Calculations on NiO2 in Fd-3m, no. 227 (temperature: 300) with r²SCAN+U yield a lattice thermal conductivity along c at 300 K by the Boltzmann equation in r2SCAN+U of 96.00 W/(m K) and a rise in the lattice thermal conductivity in r2SCAN+U at 300 K with one isotope of each element of 11.1 %.

With r²SCAN+rVV10, we obtain for Fm-3m YSb(100) on Fm-3m K2PtCl6(100) a shortest distance across of 3.03 Å and an interface dipole of -0.00348 eV.